| Formula | Space group | Case | Functional | Remark | Transition level above valence band (+6/+2) [eV] |
|---|---|---|---|---|---|
| rutile SnO2 | P42/mnm | complex formed by N on the O site and an O-site vacancy | PBE0 | N_O–v_O(+6) may not be converged; the host may rearrange around N_O–v_O(+6) | 0.58 |